compound & space group & theory & remark & result \\
\hline
CoNi3W8 & Pm-3m & SevenNet-0 (machine-learned potential) & - & unit cell volume (12 atoms) 190.7 Å³ \\
MnFeAl & I4mm & SevenNet-l3i5 (machine-learned potential) & doubtful: it relaxed to a cell whose proportions differ from the given one's by over 8% & unit cell volume 72.78 Å³; number of atoms in the cell 6 \\
KGaTe2 & I-42d & HSE06+D3 & - & unit cell volume (16 atoms) 533.3 Å³ \\
BaYFe4O8 & P1 & r2SCAN+U & - & unit cell volume 195.3 Å³; number of atoms in the cell 14; volume per atom 13.95 Å³ \\